## CuMg$_{2}$InSe$_{4}$ (space group Cm), valence-band holes
HSE06+SOC results
thermoelectric power at room temperature and a carrier density of 1e+18 cm⁻³: 554 μV/K
thermoelectric power at room temperature and a carrier density of 1e+19 cm⁻³: 358 μV/K
thermoelectric power at room temperature and a carrier density of 1e+20 cm⁻³: 175 μV/K
thermoelectric power at room temperature and a carrier density of 1e+21 cm⁻³: 52 μV/K

## BaTiO3 (space group Amm2), holes
HSE06+SOC results
thermoelectric power at room temperature and a carrier density of 1e+18 cm⁻³: 700 μV/K
thermoelectric power at room temperature and a carrier density of 1e+19 cm⁻³: 502 μV/K
thermoelectric power at room temperature and a carrier density of 1e+20 cm⁻³: 307 μV/K
thermoelectric power at room temperature and a carrier density of 1e+21 cm⁻³: 126 μV/K

## Zr$_{2}$TiPd$_{4}$Sb$_{4}$ (space group I-42m), n-type carriers
r2SCAN+SOC results
remark: The undoped crystal's own electrons and holes change the coefficient by 10 μV/K or more up to 10¹⁸ per cm³ at 600 K and up to 10¹⁹ at 900 K, and the second set's often at heavier doping and lower temperature too. Those values hang on the gap, and on giving electrons and holes the same relaxation time. HSE06 gives these bands a gap of 0.79 eV
thermoelectric power at room temperature and a carrier density of 1e+18 cm⁻³: -566 μV/K
thermoelectric power at room temperature and a carrier density of 1e+19 cm⁻³: -372 μV/K
thermoelectric power at room temperature and a carrier density of 1e+20 cm⁻³: -198 μV/K
thermoelectric power at room temperature and a carrier density of 1e+21 cm⁻³: -78 μV/K

## C$_{16}$H$_{16}$I$_{2}$O$_{14}$Zn$_{2}$ (space group C2), n-type carriers
HSE06+SOC results
remark: The electrons are so heavy that they may hop rather than move in bands, which the calculation assumes
thermoelectric power at room temperature and a carrier density of 1e+18 cm⁻³: -717 μV/K
thermoelectric power at room temperature and a carrier density of 1e+19 cm⁻³: -518 μV/K
thermoelectric power at room temperature and a carrier density of 1e+20 cm⁻³: -318 μV/K
thermoelectric power at room temperature and a carrier density of 1e+21 cm⁻³: -97 μV/K

## CsYMo$_{2}$O$_{8}$ (space group P2/c), valence-band holes
HSE06+SOC results
thermoelectric power at room temperature and a carrier density of 1e+18 cm⁻³: 746 μV/K
thermoelectric power at room temperature and a carrier density of 1e+19 cm⁻³: 548 μV/K
thermoelectric power at room temperature and a carrier density of 1e+20 cm⁻³: 350 μV/K
thermoelectric power at room temperature and a carrier density of 1e+21 cm⁻³: 153 μV/K

## Sr(N$_{3}$)$_{2}$ (space group Fddd), n-type carriers
r2SCAN+SOC results
thermoelectric power at room temperature and a carrier density of 1e+18 cm⁻³: -490 μV/K
thermoelectric power at room temperature and a carrier density of 1e+19 cm⁻³: -294 μV/K
thermoelectric power at room temperature and a carrier density of 1e+20 cm⁻³: -122 μV/K
thermoelectric power at room temperature and a carrier density of 1e+21 cm⁻³: -32 μV/K

## Ba2InSbO6 (space group Fm-3m), electrons
HSE06+SOC results
thermoelectric power at room temperature and a carrier density of 1e+18 cm⁻³: -300 μV/K
thermoelectric power at room temperature and a carrier density of 1e+19 cm⁻³: -125 μV/K
thermoelectric power at room temperature and a carrier density of 1e+20 cm⁻³: -32 μV/K

## HgZnSe2 (space group Pmn21), holes
HSE06+SOC results
thermoelectric power at room temperature and a carrier density of 1e+18 cm⁻³: 410 μV/K
thermoelectric power at room temperature and a carrier density of 1e+19 cm⁻³: 224 μV/K
thermoelectric power at room temperature and a carrier density of 1e+20 cm⁻³: 90 μV/K
thermoelectric power at room temperature and a carrier density of 1e+21 cm⁻³: 34 μV/K

## Mg$_{2}$TaN$_{3}$ (space group C2/m), valence-band holes
r2SCAN+SOC results
thermoelectric power at room temperature and a carrier density of 1e+18 cm⁻³: 489 μV/K
thermoelectric power at room temperature and a carrier density of 1e+19 cm⁻³: 298 μV/K
thermoelectric power at room temperature and a carrier density of 1e+20 cm⁻³: 155 μV/K
thermoelectric power at room temperature and a carrier density of 1e+21 cm⁻³: 77 μV/K

## TiNb$_{2}$O$_{7}$ (space group Cm), valence-band holes
HSE06+SOC results
remark: The holes are so heavy that they may hop rather than move in bands, which the calculation assumes
thermoelectric power at room temperature and a carrier density of 1e+18 cm⁻³: 780 μV/K
thermoelectric power at room temperature and a carrier density of 1e+19 cm⁻³: 582 μV/K
thermoelectric power at room temperature and a carrier density of 1e+20 cm⁻³: 382 μV/K
thermoelectric power at room temperature and a carrier density of 1e+21 cm⁻³: 170 μV/K

## BiSbTe$_{3}$ (space group P2$_{1}$/m), n-type carriers
r2SCAN+SOC results
remark: The undoped crystal's own electrons and holes change the coefficient by 10 μV/K or more up to 10¹⁸ per cm³ at 300 K, up to 10¹⁹ at 600 K and up to 10²⁰ at 900 K, and the second set's often at heavier doping and lower temperature too. Those values hang on the gap, and on giving electrons and holes the same relaxation time. r2SCAN usually makes a gap too narrow. HSE06 gives these bands a gap of 0.33 eV
thermoelectric power at room temperature and a carrier density of 1e+18 cm⁻³: -368 μV/K
thermoelectric power at room temperature and a carrier density of 1e+19 cm⁻³: -287 μV/K
thermoelectric power at room temperature and a carrier density of 1e+20 cm⁻³: -108 μV/K
thermoelectric power at room temperature and a carrier density of 1e+21 cm⁻³: -25 μV/K

## SrSi$_{7}$N$_{10}$ (space group Pc), valence-band holes
r2SCAN+SOC results
thermoelectric power at room temperature and a carrier density of 1e+18 cm⁻³: 642 μV/K
thermoelectric power at room temperature and a carrier density of 1e+19 cm⁻³: 444 μV/K
thermoelectric power at room temperature and a carrier density of 1e+20 cm⁻³: 251 μV/K
thermoelectric power at room temperature and a carrier density of 1e+21 cm⁻³: 86 μV/K